crystal, symmetry, method, remark, result
tetragonal RbLiMgF4, "P4/mmm, tetragonal", SevenNet-0 (machine-learned potential), -, unit cell volume 111.3 Å³; number of atoms in the cell 7
monoclinic Fe2As2O7, "C2/m, monoclinic", HSE, doubtful: it relaxed to a cell whose proportions differ from the given one's by over 8%, unit cell volume 269.0 Å³; number of atoms in the cell 22
orthorhombic AcLuTe3, "Cmcm, orthorhombic", HSE, -, unit cell volume (Z = 4) 687.7 Å³; volume per atom 34.38 Å³
monoclinic Li2Ge3Br8, "C2/m, monoclinic", r2SCAN+rVV10, -, unit cell volume (26 atoms) 696.0 Å³; volume per atom 26.77 Å³
orthorhombic BaCaPd4Zn4, "Cmmm, orthorhombic", HSEsol, -, unit cell volume 392.6 Å³; number of formula units Z 2; volume per atom 19.63 Å³
Y2Pt, Pnma, GGA-PBEsol, -, unit cell volume (Z = 4) 290.3 Å³
cubic Fe7Pd, "Im-3m, cubic", LAK, -, unit cell volume 210.0 Å³; number of atoms in the cell 16
Sc3CS2, Immm, r²SCAN, -, unit cell volume (12 atoms) 193.1 Å³; volume per atom 16.09 Å³
rhombohedral YAl3(BO3)3(OH)3, "R3, rhombohedral", r2SCAN+rVV10, -, unit cell volume (hexagonal axes) 549.8 Å³; number of formula units Z 3; volume per atom 8.330 Å³
SrO4Cl2, Ccce, rev-vdW-DF2, -, unit cell volume (28 atoms) 442.3 Å³
CuAu-ordered GaInP2, "P-4m2, tetragonal", LDA, -, unit cell volume 89.02 Å³; number of formula units Z 1
pyrochlore Sc2Si2O7, -, r²SCAN, -, unit cell volume 800.8 Å³; number of atoms in the cell 88